First-principles data

monoclinic AgAuSn$_4$ (No. 10) was studied in r2SCAN meta-GGA, where its states at the Fermi level per eV per atom of its element (Ag 4d) equals 0.087, its states at the Fermi level per eV per atom of its element (Au 5d) equals 0.11, its states at the Fermi level per eV per atom of its element (Sn 5s) equals 0.12 and its states at the Fermi level per eV per atom of its element (Sn 5p) equals 0.43.